Computed values

CaLa2NpN4 in Fmm2, #42; r²SCAN shifted to the HSE06 gap; refractive index at 589 nm (along a): 2.90; refractive index at 589 nm (along b): 2.66; refractive index at 589 nm (along c): 2.70
K3PuO4(OH)2·2H2O in P21/c, #14; r²SCAN shifted to the HSE06 gap; refractive index at 589 nm (at 39° from c): 1.71; refractive index at 589 nm (along b): 1.81; refractive index at 589 nm (at 12° from a): 1.92
MoO2(TeO3) in P21/c, #14; r²SCAN+rVV10 shifted to the HSE06 gap; refractive index at 589 nm (along b): 2.20; refractive index at 589 nm (at 38° from a): 2.35; refractive index at 589 nm (at 36° from c): 2.53
C12H16Cl2N2O in P-1, #2; r²SCAN+rVV10 shifted to the HSE06 gap; refractive index at 589 nm (at 51° from a): 1.66; refractive index at 589 nm (at 34° from b): 1.82; refractive index at 589 nm (at 39° from c): 1.90
KLi2RhF6 in C2/c; r²SCAN shifted to the HSE06 gap; refractive index at 589 nm (at 16° from a): 1.50; refractive index at 589 nm (along b): 1.53; refractive index at 589 nm (at 15° from c): 1.54
LaBi3O4Br4 in Amm2, #38; r²SCAN+rVV10 shifted to the HSE06 gap; refractive index at 589 nm (along a): 2.50; refractive index at 589 nm (along b): 2.50; refractive index at 589 nm (along c): 2.32
NaAmNb4O12 in I4/mmm, #139; r²SCAN shifted to the HSE06 gap; refractive index at 589 nm (across c): 2.26; refractive index at 589 nm (along c): 2.27
K2CdNpSe4 in P2/m; r²SCAN+rVV10 shifted to the HSE06 gap; refractive index at 589 nm (at 30° from c): 2.44; refractive index at 589 nm (along b): 2.74; refractive index at 589 nm (at 12° from a): 2.81
LuZn3N3 in P63/mmc; r²SCAN shifted to the HSE06 gap; refractive index at 589 nm (across c): 2.72; refractive index at 589 nm (along c): 2.73
BiIn2Te4 in I4/m, #87; r²SCAN+rVV10 shifted to the HSE06 gap; refractive index at 589 nm (across c): 4.16; refractive index at 589 nm (along c): 3.60
Sr5SiSb2 in Pnma; r²SCAN+rVV10 shifted to the HSE06 gap; refractive index at 589 nm (along a): 3.88; refractive index at 589 nm (along b): 3.66; refractive index at 589 nm (along c): 4.16
K2HgNpS4 in P2/m, #10; r²SCAN+rVV10 shifted to the HSE06 gap; refractive index at 589 nm (at 7° from c): 2.32; refractive index at 589 nm (nearly perpendicular to the bc plane): 2.48; refractive index at 589 nm (along b): 2.77
C7H10N2 in P21/c, #14; r²SCAN+rVV10 shifted to the HSE06 gap; refractive index at 589 nm (along b): 1.74; refractive index at 589 nm (at 24° from c): 1.74; refractive index at 589 nm (at 23° from a): 1.96
AgHg2BS4 in Pmn21, #31; r²SCAN shifted to the HSE06 gap; refractive index at 589 nm (along a): 2.93; refractive index at 589 nm (along b): 2.93; refractive index at 589 nm (along c): 3.19
CaW2O6 in C2/m, #12; r²SCAN+U shifted to the HSE06 gap; refractive index at 589 nm (at 13° from c): 2.05; refractive index at 589 nm (along b): 2.39; refractive index at 589 nm (at 15° from a): 2.69
BaSO3 in Pm, #6; r²SCAN shifted to the HSE06 gap; refractive index at 589 nm (nearly perpendicular to the ab plane): 1.73; refractive index at 589 nm (at 4° from a): 1.76; refractive index at 589 nm (along b): 1.78
Zn2NCl in I-42d, #122; r²SCAN shifted to the HSE06 gap; refractive index at 589 nm (across c): 2.16; refractive index at 589 nm (along c): 2.10
BaAl2TeO6 in C2/c, #15; r²SCAN shifted to the HSE06 gap; refractive index at 589 nm (along b): 1.79; refractive index at 589 nm (at 21° from a): 1.82; refractive index at 589 nm (at 38° from c): 1.90
Y3O2(SeO3)2Cl in Pnma, #62; r²SCAN shifted to the HSE06 gap; refractive index at 589 nm (along a): 1.90; refractive index at 589 nm (along b): 1.87; refractive index at 589 nm (along c): 1.87
C7H7Cl2N in P21/c, #14; r²SCAN+rVV10 shifted to the HSE06 gap; refractive index at 589 nm (at 7° from c): 1.67; refractive index at 589 nm (along b): 1.82; refractive index at 589 nm (nearly perpendicular to the bc plane): 1.90
Tl2CrF6 in P-3m1, #164; r²SCAN+U shifted to the HSE06 gap; refractive index at 589 nm (across c): 1.89; refractive index at 589 nm (along c): 1.86